First-principles data

- Al3As2Sb [Pm], neutral Sb vacancy defect (site 1 of 2), 48-atom cell: PBEsol+D3(BJ) theoretical largest spacing between adjacent energy levels near the Fermi level 0.393 eV, theoretical energy gap between occupied and unoccupied states 0.000 eV
- Cs2Tl2IrO4 [C2/m]: HSE06 theoretical minimum direct band gap 1.93 eV
- Ga2PbBr6 [R3], -3% biaxial strain in the (0001) plane: HSE06+D3 strain perpendicular to the (0001) plane 0.924 %
- Y6TcI10 [P-1]: r2SCAN+rVV10 NN Y–Tc separation 2.68 angstrom, NN Y–I separation 3.02 angstrom
- Li4Ta3NbO12 [R3]: r2SCAN B/G ratio 1.51, v_l 6.01 km s⁻¹, transverse sound velocity 3.56 km s⁻¹, average speed of sound 3.95 km s⁻¹, Debye temperature T_D 536 K, amorphous limit of the lattice thermal conductivity 1.5 W/m·K
- Nb2Ti3Mo4 [P-3m1]: SevenNet-l3i5 (machine-learned potential) cell volume per atom 16.7 A^3/atom
- Ca2OS [Pmmn], temperature: 300, mass of: Ca, mass: 24.3: Boltzmann equation in r2SCAN, with Ca's mass set to 24.3 share of κ_lat due to interband phonon tunnelling at 300 K (r2SCAN, Boltzmann equation, mass substitution on one element) 3.68 %, relative weight of four-phonon processes in the scattering of heat-conducting phonons at 300 K after changing the mass of one atomic species (r2SCAN Boltzmann transport) 15.6 %, κ-weighted median phonon MFP at 300 K with mass substitution on one element (Boltzmann transport, r2SCAN meta-GGA) 12.4 nm, r2SCAN phonon thermal conductivity in the a direction at 300 K from Boltzmann transport theory with one element's mass artificially altered 8.95 W/m·K, r2SCAN lattice thermal conductivity κ_lat in the b direction at 300 K from the Boltzmann transport equation with one element's mass altered 11.72 W/m·K, r²SCAN Boltzmann transport lattice thermal conductivity κ_lat along c at 300 K with an artificial mass for one element 5.99 W/m·K
- Sr2Rh4NiBi3 [P-4m2]: PBEsol cell volume per atom 21.6 A^3/atom
- CsNiI3(11-20) [P63/mmc], outermost layer I, subsurface CsNiI, from the bulk band edges: r2SCAN+U+rVV10 CBM depth below vacuum 4.10 eV
- CoScZrO5 [P21/c]: r2SCAN+U volumetric mass density 5.36 g/cm^3, E_compound − E_competing phases 43 meV per atom
- NpSnF6 [Fm-3m]: HSE06 theoretical minimum direct band gap 3.76 eV
- Sr4SbAsO [I4mm], Sb vacancy defect: r2SCAN+rVV10 with HSE06 band edges 300 K emission peak width (FWHM) for capture of a CBM electron by the +2 charge state 0.30 eV